When zincblende gallium mononitride is calculated with PET-OMAD-S (machine-learned potential), the unit cell volume (8 atoms) is 91.06 Å³.

When trigonal NaCaScF₆ (P3) is calculated with PBEsol, the unit cell volume is 100.2 Å³ and the number of formula units Z is 1.